DFT results

At the vdW-DF3-opt2 level, Pd5BiSe2 (I4/mmm) shows an energy per unit area required to peel a layer from the bulk of 30.2 meV Å⁻².